{"compound": "Zr2RuZn", "space_group": "P4/mmm, No. 123", "method": "r2SCAN", "shortest Zr–Ru bond length [Å]": 2.83, "shortest Zr–Zn bond length [Å]": 2.88}
{"compound": "Mg2NbIn4", "space_group": "I4/mmm, No. 139", "method": "r2SCAN", "shortest Mg–In bond length [Å]": 3.02, "shortest Nb–In bond length [Å]": 3.02}
{"compound": "Ba4Ru3TaO12", "space_group": "R-3m", "method": "r2SCAN", "shortest Ta–O bond length [Å]": 1.99, "shortest Ru–O bond length [Å]": 2.00, "shortest Ba–O bond length [Å]": 2.79}
{"compound": "C9H13Cl2CuN3", "space_group": "P-1, No. 2", "method": "r²SCAN+rVV10", "shortest N–H bond length [Å]": 1.02, "shortest H–C bond length [Å]": 1.08, "shortest N–C bond length [Å]": 1.28, "shortest N–Cu bond length [Å]": 1.96, "shortest Cu–Cl bond length [Å]": 2.28, "shortest H–Cl bond length [Å]": 2.34}
{"compound": "ScNi2Ge", "space_group": "P63/mmc", "method": "r2SCAN", "shortest Ni–Ge bond length [Å]": 2.40, "shortest Sc–Ni bond length [Å]": 2.69}
{"compound": "Hf5ZrRu6", "space_group": "Cmmm, No. 65", "method": "r2SCAN", "shortest Hf–Ru bond length [Å]": 2.79, "shortest Zr–Ru bond length [Å]": 2.81}
{"compound": "Ga2TiO5", "space_group": "Cmcm, No. 63", "method": "r2SCAN", "shortest Ti–O bond length [Å]": 1.85, "shortest Ga–O bond length [Å]": 1.90}
{"compound": "C20H10BF2N3S4", "space_group": "P-1, No. 2", "method": "r²SCAN+rVV10", "shortest C–H bond length [Å]": 1.08, "shortest C–N bond length [Å]": 1.32, "shortest B–F bond length [Å]": 1.37, "nearest-neighbour spacing d(C–C) [Å]": 1.37, "shortest C–S bond length [Å]": 1.72}